| Crystal | Symmetry | Method | Result |
|---|---|---|---|
| SnSb2Te4 | R-3m | r2SCAN+rVV10 | unit-cell volume (hexagonal axes, Z = 3) 682.7 Å³ |
| AlSi4C4N | P3m1, no. 156 | HSEsol | cell volume 102.1 Å³; number of formula units Z 1 |
| Ga4AlIn3As8 | R3m | MACE-MPA-0 (machine-learned potential) | unit cell volume (hexagonal axes) 1246 Å³; number of formula units Z 3 |
| In4Sb3P | P-43m, no. 215 | PET-OMAD-S (machine-learned potential) | unit-cell volume 256.5 Å³; number of formula units Z 1 |
| GeSi2 | I-4m2, no. 119 | PET-OMAD-S (machine-learned potential) | volume of the unit cell (12 atoms) 249.5 Å³ |
| IrNi5 | P-62m | DFT-LDA | cell volume (Z = 1) 64.72 Å³; volume per atom 10.79 Å³ |
| Cu3Ni4V2 | C2/m, no. 12 | DFT (r2SCAN) | cell volume V 404.6 Å³; number of formula units Z 4 |
| Ca2BaAs2 | Cmc21, no. 36 | DFT (PBEsol) | cell volume 606.1 Å³; number of atoms in the cell 20 |
| rock-salt BaO | - | DFT (r2SCAN) | cell volume 170.4 Å³; number of atoms in the cell 8 |
| AuSiTe | C2/m, no. 12 | r2SCAN+rVV10 | unit cell volume 289.3 Å³; number of formula units Z 4 |
| Al9InMg5Te20 | I-4, no. 82 | r2SCAN+rVV10 | conventional cell volume (70 atoms) 2280 Å³ |
| Os4Mo5Ta7 | P-43m, no. 215 | DFT (r2SCAN) | volume of the conventional unit cell 257.6 Å³; number of atoms in the cell 16 |
| YAP (AlYO3) | - | BEEF-vdW | unit cell volume 210.0 Å³; number of atoms in the cell 20 |
| MnRbCl4 | R-3, no. 148 | DFT (PBE) | cell volume V (hexagonal axes) 1609 Å³; number of atoms in the cell 54; volume per atom 29.80 Å³ |
| In2Pt12ZrHf | I4/mmm, no. 139 | hybrid DFT (HSE06) | volume of the conventional unit cell 514.2 Å³; number of atoms in the cell 32 |
| RbSO2F | P21/m, no. 11 | r2SCAN+rVV10 | unit-cell volume (10 atoms) 183.9 Å³; volume per atom 18.39 Å³ |
| α-Si3N4 | - | MACE-MPA-0+D3(BJ) (machine-learned potential) | cell volume (28 atoms) 292.9 Å³; volume per atom 10.46 Å³ |
| Ni5Mo | P-62m, no. 189 | hybrid DFT (HSE06) | volume of the conventional unit cell 66.60 Å³; number of formula units Z 1; volume per atom 11.10 Å³ |
| Cr3N2 | R-3c | MACE-MPA-0 (machine-learned potential) | volume of the unit cell (hexagonal axes, 30 atoms) 268.8 Å³; volume per atom 8.959 Å³ |
| GaCu3Li6 | P-6m2, no. 187 | DFT (PBE) | cell volume (Z = 2) 313.2 Å³ |
| antiperovskite ZnFe3C | - | OFR2 | volume of the unit cell 52.05 Å³; number of atoms in the cell 5; volume per atom 10.41 Å³ |
| Hg2AgBTe4 | I-4, no. 82 | PET-OMat-S (machine-learned potential) | conventional cell volume (Z = 2) 488.8 Å³ |
| MnCo2Pb | Fm-3m | SevenNet-0 (machine-learned potential) | unit cell volume (16 atoms) 227.9 Å³; volume per atom 14.24 Å³ |
| LaSe2I2 | P-1, no. 2 | r2SCAN+rVV10 | volume of the unit cell 417.1 Å³; number of formula units Z 2 |